First-principles data

Task: estimate the DD-RSH-CAM result for a Si self-interstitial (Si_i) in olivine-type Ca2Se4Si.
Answer: transition level above valence band (+4/+2) 0.80 eV, transition level below conduction band (+4/+2) 3.41 eV, transition level above valence band (+2/0) 1.90 eV, transition level below conduction band (+2/0) 2.31 eV, transition level above valence band (0/-1) 3.00 eV and transition level below conduction band (0/-1) 1.21 eV

Task: estimate the r2SCAN+rVV10 result for triclinic C16H22N10O10 (P-1).
Answer: volume 8.8 Å³ per atom

Task: estimate the r2SCAN + SOC result for conduction-band electrons in orthorhombic Ba2LiSi3 (Fddd) (remark: The undoped crystal's own electrons and holes change the coefficient by 10 μV/K or more up to 10¹⁸ per cm³ at 300 K, up to 10²⁰ at 600 K and up to 10²⁰ at 900 K, and the second set's often at heavier doping and lower temperature too. Those values hang on the gap, and on giving electrons and holes the same relaxation time. r2SCAN usually makes a gap too narrow. HSE06 gives these bands a gap of 0.34 eV).
Answer: highest power factor over relaxation time (300 K) 13 ×10¹⁰ W/(m K² s), highest power factor over relaxation time (600 K) 23 ×10¹⁰ W/(m K² s) and highest power factor over relaxation time (900 K) 27 ×10¹⁰ W/(m K² s)

Task: estimate the MACE-MPA-0 (machine-learned potential) result for Sc4PAsBi2 (P2/m) (at 1 GPa).
Answer: lowest optical phonon at the zone centre (negative if imaginary) 57.77 cm⁻¹

Task: estimate the DFT-LDA result for a (10-10)-oriented hexagonal SnTiZr surface (P-62m) (t_film = 12.9 Å).
Answer: density of states within about 0.2 eV of the Fermi level 1.079 states/eV per atom

Task: estimate the r2SCAN+rVV10 result for monoclinic F2H6N2Pb (C2/m).
Answer: computed least direct gap with spin-orbit coupling 3.58 eV

Q: What does r2SCAN+U give for a statistically disordered mixed crystal of Mg0.5Mn0.5V2O4 (I41/a)?
A: The density is 4.47 g/cm³ and the volume above Vegard's law is 0.1 %.

Q: What does r2SCAN+rVV10 give for rhombohedral Ag3Cl6Pu (R-3)?
A: The electron density of states mass is 13 m_e, the effective density of conduction states at 300 K is 1.2e+21 per cm³, the distance to the next conduction band of its spin is 0.00 eV, the distance to the conduction bottom of the other spin is 1.23 eV, the hole density of states mass is 20 m_e and the effective density of valence states at 300 K is 2.2e+21 per cm³.

Task: estimate the r2SCAN meta-GGA result for orthorhombic Al2CoPd2 (Cmmm).
Answer: states at the Fermi level 0.26 per eV per atom

Task: estimate the r2SCAN meta-GGA result for Pd16S7 (I-43m).
Answer: shear modulus 34.5 GPa, Young's modulus 95.9 GPa, Poisson ratio 0.39, density 8.82 g/cm³, hydrostatic bulk modulus 143 GPa and universal anisotropy index 0.30

Q: What does HSE06 hybrid DFT give for Sc6Cu2Ga3Sn (I4mm)?
A: The computed band gap is 0.00 eV.

Task: estimate the HSE06 hybrid DFT result for a (111)-oriented cubic In2Pd surface (Fm-3m) (t_film = 11.0 Å).
Answer: computed band gap 0.00 eV